First-principles data

## Y$_{11}$RhF$_{36}$ (yttrium rhodium fluoride) [P1, no. 1]
DFT (r2SCAN) results
cell volume (Z = 1): 553.0 Å³

## Mg$_{3}$Cd$_{2}$BeSe$_{6}$ (magnesium cadmium beryllium selenide) [P3m1, no. 156]
PET-OMat-S (machine-learned potential) results
unit cell volume: 316.2 Å³
number of atoms in the cell: 12

## In$_{3}$PSb$_{2}$ [P3m1, no. 156]
DFT (PBEsol) results
cell volume (6 atoms): 188.5 Å³

## Cu$_{2}$GeSe$_{2}$Te [Imm2, no. 44]
PET-OMAD-S (machine-learned potential) results
volume of the conventional unit cell (12 atoms): 272.2 Å³

## Pb$_{4}$Hf$_{3}$RuO$_{12}$ (lead hafnium ruthenium oxide) [P4/mmm, no. 123]
DFT (PBEsol) results
cell volume (Z = 1): 268.4 Å³
volume per atom: 13.42 Å³

## Rb4LiPa3Te8 [R-3m]
r²SCAN+rVV10 results
conventional cell volume (hexagonal axes): 1791 Å³
number of formula units Z: 3
volume per atom: 37.31 Å³

## UAm$_{6}$O$_{12}$ (uranium americium oxide) [R-3, no. 148]
DFT (r2SCAN) results
unit-cell volume (hexagonal axes, Z = 3): 862.4 Å³

## CsZn4(BO3)3 [P2/c, No. 13]
DFT (r2SCAN) results
cell volume V: 445.1 Å³
number of atoms in the cell: 34